DFT results

Crystal & Space group & Functional & Size of the N NMR quadrupolar coupling CQ [MHz] & Frequency of the uppermost N NQR line [MHz] & Main component Vzz of the EFG tensor at Br [×10²¹ V/m²] & Asymmetry parameter of the electric field gradient at Br & Size of the Br NMR quadrupolar coupling CQ [MHz] & Frequency of the uppermost Br NQR line [MHz] \\
\hline
Sr2N2Br & No. 15 & DFT-r2SCAN & 3.45 & 2.75 & 4.31 & 0.65 & 32.2 & 17.2 \\